| crystal | symmetry | theory | net spin moment [μ_B/atom] |
|---|---|---|---|
| La5Sn3Se | P63/mcm | r²SCAN | 0.1 |